First-principles data

Formula	Space group	Functional	Result
TiCu₂	#63	HSEsol	conventional cell volume 154.1 Å³; number of formula units Z 4; volume per atom 12.84 Å³
LiCr₂F₆	#7	r²SCAN+U	cell volume (18 atoms) 203.2 Å³
NbV₂Ge	#40	r2SCAN	unit cell volume (16 atoms) 233.6 Å³; volume per atom 14.60 Å³
Cd₂SSe	#8	WC	cell volume V 213.1 Å³; number of formula units Z 2; volume per atom 26.64 Å³
Sc₂PtAg	#123	MACE-MPA-0 (machine-learned potential)	cell volume (4 atoms) 76.31 Å³; volume per atom 19.08 Å³
CsCl-type ScPd	-	r2SCAN	cell volume (Z = 1) 35.76 Å³; volume per atom 17.88 Å³
BaTe₂	#140	PET-OMAD-S (machine-learned potential)	cell volume V 447.6 Å³; number of formula units Z 4
Pd₃AuCu₂Sn₈	#6	r2SCAN	conventional cell volume (14 atoms) 297.1 Å³
NaNbO₃	#6	PBEsol	cell volume V 61.80 Å³; number of atoms in the cell 5
LuIn₂	#191	mBEEF	unit cell volume 71.41 Å³; number of atoms in the cell 3
InGa₂Al₃As₆	#156	rSCAN	conventional cell volume (12 atoms) 285.1 Å³; volume per atom 23.76 Å³
Zr₂CuAl	#47	MS-B86bl	unit cell volume 72.59 Å³; number of atoms in the cell 4